Calculated properties

Calculations on Cd2SiGeN4 [I-4, no. 82] with MACE-MPA-0+D3(BJ) (machine-learned potential) yield a volume of the conventional unit cell of 199.8 Å³, a number of formula units Z of 2 and a volume per atom of 12.49 Å³.